compound  symmetry  functional  a-axis thermal pressure coefficient at 300 K [MPa/K]  thermal pressure slope ∂P_th/∂T along b at 300 K [MPa/K]  c-axis thermal pressure coefficient at 300 K [MPa/K]
Ca2Rh5B4  #69  r2SCAN meta-GGA  4.7  3.5  4.3
Sr3Ga3SbSi2O14  #150  r2SCAN meta-GGA  1.9  1.9  2.3
wurtzite magnesium selenide  -  r²SCAN+rVV10  0.86  0.86  0.69
Ba3CaRu2O9  #164  r2SCAN meta-GGA  4.0  4.0  3.8
Mn2Ge  #194  r2SCAN meta-GGA  4.1  4.1  5.0